Computed values

Task: estimate the PET-OMAD-S (machine-learned potential) result for ordered Zr$_{0.25}$Ti$_{1.75}$N [Amm2].
Answer: cell volume (24 atoms) 299.8 Å³

Task: estimate the GFN1-xTB (tight binding) result for As1 B4 P2 Sb1 [Cm].
Answer: unit cell volume 213.1 Å³ and number of formula units Z 2